amorphous In₂O₃–Ga₂O₃–ZnO (40.5 mol% In₂O₃, 31.9 mol% Ga₂O₃, 27.6 mol% ZnO) | r2SCAN with HSE06's shift (remark: a learned potential made the glass) | index of refraction at 633 nm: 2.044
amorphous Si61H34C5 at 2.059 g/cm³ | r2SCAN with HSE06's shift (remark: a learned potential made the glass; this method failed a lab check: refractive index) | index of refraction at 633 nm: 3.587